Compound & Space group & Method & Real permittivity ε′ at 633 nm & Imaginary part of the relative permittivity at 633 nm \\
\hline
tetragonal AgAuZn$_5$ intermetallic & P4/mmm, tetragonal & r2SCAN meta-GGA & -28 & 21 \\
rhombohedral palladium phosphide (Pd$_7$P$_3$) & R$\bar{3}$, rhombohedral & r2SCAN meta-GGA & -3.2 & 16 \\